With r²SCAN, we obtain for Be$_{4}$B$_{6}$O$_{12}$S [I-43m] a field gradient Vzz (S) of 0.00 ×10²¹ V/m².